Calculated properties

LiZnC12 [P6/mmm, #191] by GGA-PBE => cell volume V 188.4 Å³, number of atoms in the cell 14
YMgNi [Pmma, #51] by r2SCAN meta-GGA => volume of the conventional unit cell (Z = 6) 367.2 Å³
Zr2SbP [P63/mmc, #194] by optB86b-vdW => volume of the unit cell 168.5 Å³, number of formula units Z 2
C11H11Fe2NO7S2 [P-1, #2] by r2SCAN+rVV10 => unit cell volume (Z = 2) 773.2 Å³, volume per atom 11.37 Å³
La2Mg4CuAu [Amm2] by r2SCAN meta-GGA => unit cell volume (16 atoms) 385.8 Å³, volume per atom 24.11 Å³
Pb2WO5 [C2/m, #12] by PET-MAD-S 1.6 (machine-learned potential) => volume of the unit cell (Z = 4) 563.2 Å³
CuAu-type InGaAs2 by GGA-PBEsol => cell volume 101.6 Å³, number of formula units Z 1
Al2Cu [P2/m] by GGA-PBEsol => unit cell volume (Z = 2) 84.89 Å³, volume per atom 14.15 Å³
ZnMn2Se4 [Fd-3m, #227] by GGA-PBE => conventional cell volume 1221 Å³, number of atoms in the cell 56
Ho6Co2Al [Immm] by r2SCAN meta-GGA => cell volume V (36 atoms) 855.0 Å³, volume per atom 23.75 Å³
Cs5AuAs2 [R-3m, #166] by PET-OMAD-S (machine-learned potential) => volume of the conventional unit cell (hexagonal axes) 909.8 Å³, number of formula units Z 3, volume per atom 37.91 Å³
Si3O6S [P21, #4] by r2SCAN meta-GGA => unit cell volume (40 atoms) 672.0 Å³, volume per atom 16.80 Å³
Ga2SnO4 [Ama2, #40] by GGA-PBEsol => unit-cell volume (Z = 4) 414.4 Å³
BiRhBr [P21/c, #14] by r2SCAN+rVV10 => unit cell volume (12 atoms) 281.3 Å³
Cu2GaAlSe4 [Fmm2, #42] by GGA-PBEsol => cell volume V 685.4 Å³, number of formula units Z 4
CaPo (calcium polonide) [Fm-3m, #225] by r2SCAN meta-GGA => unit-cell volume 279.6 Å³, number of formula units Z 4
InBNSb [P3m1] by rev-vdW-DF2 => volume of the conventional unit cell (12 atoms) 212.7 Å³, volume per atom 17.72 Å³
Pt5Au [P4/mmm, #123] by DFT-LDA => unit cell volume 90.05 Å³, number of atoms in the cell 6
CdZnTe2 [I-42d, #122] by bond-order (force field) => volume of the unit cell 488.4 Å³, number of formula units Z 4
Ni2GeSi [Pmc21, #26] by PET-OMat-S (machine-learned potential) => volume of the conventional unit cell 103.1 Å³, number of atoms in the cell 8
Al4P3As [Pmm2, #25] by PET-OMat-S (machine-learned potential) => conventional cell volume (8 atoms) 172.0 Å³, volume per atom 21.50 Å³
WTiSSe2Te [P3m1, #156] by r2SCAN+rVV10 => cell volume V (Z = 2) 264.1 Å³
AuCuSn2 [P3m1] by GGA-PBE => cell volume V 258.0 Å³, number of atoms in the cell 12
seifertite (SiO2) [Pbcn] by GGA-PBEsol => volume of the unit cell (Z = 4) 92.50 Å³
Li4Hf3S8 [R-3m, #166] by r2SCAN+rVV10 => unit-cell volume (hexagonal axes, 45 atoms) 828.5 Å³
RbKFe2Se4 [C2] by r2SCAN meta-GGA => unit cell volume 468.2 Å³, number of formula units Z 2
Pb2Ge2SeTe3 [R-3m, #166] by DFT-LDA => cell volume (hexagonal axes) 657.1 Å³, number of formula units Z 3
NbSiC2 [P3m1, #156] by GGA-PBE => volume of the conventional unit cell (Z = 3) 149.0 Å³
AgCuBeSnTe4 [I-4, #82] by HSE06+D3 => unit cell volume (16 atoms) 433.3 Å³
SrAl2C2 [P-3m1, #164] by LAK => volume of the conventional unit cell 71.22 Å³, number of formula units Z 1
hexagonal Ni2In [P63/mmc] by PW91 => unit-cell volume (6 atoms) 84.60 Å³
W4Mo3N7 [P3m1, #156] by GGA-PBEsol => unit cell volume (14 atoms) 140.5 Å³, volume per atom 10.04 Å³